With r2SCAN, we obtain for Ho$_{8}$Ir$_{24}$B$_{5}$ (R-3m, No. 166) a volume of the unit cell (hexagonal axes) of 1671 Å³, a number of formula units Z of 3 and a volume per atom of 15.05 Å³.
Calculations on CsCl (F-43m, No. 216) with PBE yield a unit cell volume of 478.6 Å³ and a number of formula units Z of 4.
With r2SCAN, we obtain for AuCrSnSe$_{3}$ (Cmcm, No. 63) a conventional cell volume (Z = 4) of 557.0 Å³.
Calculations on Fr$_{2}$CsBiH$_{2}$F$_{4}$ (I4/mmm, No. 139) with r2SCANh yield a conventional cell volume of 515.5 Å³ and a number of atoms in the cell of 20.